First-principles data

| crystal | space group | system | theory | remark | result |
|---|---|---|---|---|---|
| HoPdSn | Pnma | - | r²SCAN | - | ωp (E ∥ a) 3.7 eV; Drude plasma frequency along b 4.3 eV; plasma energy along the c axis 3.6 eV |
| monoclinic C5H6BiCl4N | Cc, No. 9 | electrons in the conduction band | r2SCAN+SOC | - | largest ratio of power factor to scattering time at 300 K 4.7 ×10¹⁰ W/(m K² s); largest ratio of power factor to scattering time at 600 K 5.7 ×10¹⁰ W/(m K² s); largest ratio of power factor to scattering time at 900 K 5.7 ×10¹⁰ W/(m K² s) |
| NbCr3Al2C2 | P3m1 | - | PBEsol | - | frequency of the lowest Γ-point optical mode (negative values denote imaginary frequencies) 96.14 1/cm |
| triclinic C26H22CuN8O12 | P-1, No. 2 | - | r2SCAN+rVV10 | - | electron DOS effective mass 14 m₀; effective conduction band density of states (300 K) 1.3e+21 per cm³; energy distance to the next-lowest conduction band with the same spin orientation 1.13 eV; separation between the spin-up and spin-down conduction band minima 1.13 eV; mh 30 m₀; mh* (DOS) 8.0 m₀ |
| tetragonal Fe6CoNi3 intermetallic | P4mm, No. 99 | - | r²SCAN | - | DOS within ~0.2 eV of EF 0.633 states/eV per atom; spin polarization near the Fermi level -57.83 %; maximum local spin moment 2.824 μB |
| Ti2CBi | Pmmn | - | r2SCAN+rVV10 | - | main component Vzz of the EFG tensor at C -0.12 ×10²¹ V/m²; EFG asymmetry (C) 0.04; main component Vzz of the EFG tensor at Bi 53.5 ×10²¹ V/m²; EFG asymmetry (Bi) 0.35; unsigned quadrupole coupling constant (QCC) of Bi 546 MHz; highest NQR transition frequency for Bi 90.0 MHz |
| cubic Ba2DySbO6 | Fm-3m, No. 225 | Sb vacancy (VSb), defect formation energy minimized over growth conditions | r2SCAN with HSE06 band edges | - | energy of formation for net charge -4 with the electron chemical potential at the VBM 15.80 eV; energy of formation for net charge -5 with the electron chemical potential at the VBM 18.36 eV |
| Im-3m Fe(110) on Pnma P2O5(100) | - | - | r2SCAN+rVV10 | this method failed a lab check: work of separation | work of interfacial separation 0.319 J/m² |